[DFT (r2SCAN)] AuBaP [#187]: cell volume V = 231.6 Å³, number of formula units Z = 3
[DFT (LDA)] Cu₃RbS₂ [#12]: cell volume = 412.7 Å³, number of formula units Z = 4
[hybrid DFT (HSE06)] SrAlPd2Ga [I-4m2]: volume of the unit cell (10 atoms) = 204.0 Å³
[DFT (r2SCAN)] Ba₃Cd₃Ga₆LiZn₂ [#5]: volume of the conventional unit cell = 715.9 Å³, number of atoms in the cell = 30
[DFT (LDA)] AlGaSSe [#156]: unit cell volume = 89.15 Å³, number of atoms in the cell = 4
[DFT (r2SCAN)] Ta5Ru6Pd [Immm]: cell volume V (24 atoms) = 372.2 Å³
[MACE-MPA-0 (machine-learned potential)] AlBaGaSe₄ [#40]: cell volume = 841.1 Å³, number of formula units Z = 4
[PBE+U] Ba₂GdGe₁₆Ru₄ [#139]: volume of the unit cell = 967.8 Å³, number of atoms in the cell = 46
[r²SCAN+rVV10] BaGe₂ [#62]: cell volume V (24 atoms) = 718.6 Å³
[DFT (r2SCAN)] LiMgGeSe3 [P-31m]: volume of the unit cell (Z = 2) = 262.8 Å³, volume per atom = 21.90 Å³
[DFT-PBEsol] Ag₃CuYZn₂ [#42]: unit cell volume = 468.1 Å³, number of atoms in the cell = 28
[DFT-PBEsol] N₂NbZr [#187]: volume of the conventional unit cell = 44.64 Å³, number of atoms in the cell = 4
[SevenNet-0 (machine-learned potential)] PtSi₂Zr₂ [#71]: cell volume V = 171.6 Å³, number of formula units Z = 2, volume per atom = 17.16 Å³
[DFT (r2SCAN)] Au₆CaZn₃ [#1]: unit cell volume = 185.8 Å³, number of formula units Z = 1, volume per atom = 18.58 Å³
[WC] AgAuBaSr [#216]: unit cell volume (16 atoms) = 448.9 Å³
[rev-vdW-DF2] Mo₃Se₃Te₅W [#156]: volume of the conventional unit cell = 281.7 Å³, number of formula units Z = 1
[DFT (r2SCAN)] AgCuMg₄Pd₂ [#166]: unit cell volume (hexagonal axes, Z = 3) = 387.8 Å³, volume per atom = 16.16 Å³
[r²SCAN+rVV10] Br₆Se₃W [#148]: unit cell volume (hexagonal axes, Z = 6) = 1864 Å³
[PET-OMAD-S (machine-learned potential)] GePV [#107]: unit-cell volume = 78.77 Å³, number of atoms in the cell = 6, volume per atom = 13.13 Å³
[DFT (r2SCAN)] N₆Na₃NpPa₂ [#12]: volume of the conventional unit cell = 368.2 Å³, number of atoms in the cell = 24
[hybrid DFT (HSE06)] K2Zn3O4 [C2/c]: unit cell volume = 532.4 Å³, number of atoms in the cell = 36
[vdW-DF] MgO [#160]: unit cell volume (hexagonal axes) = 227.5 Å³, number of atoms in the cell = 18
[DFT (r2SCAN)] Mg7Ni2In2 [Immm]: volume of the unit cell = 422.8 Å³, number of formula units Z = 2, volume per atom = 19.22 Å³
[DFT (r2SCAN)] Ni₃Pd₂Sb₆ [#164]: unit cell volume = 213.9 Å³, number of formula units Z = 1, volume per atom = 19.45 Å³